Calculated properties

| formula | symmetry | theory | N(E_F) [per eV per atom] |
|---|---|---|---|
| CuTiO2 | Pmma | r2SCAN+U | 0.10 |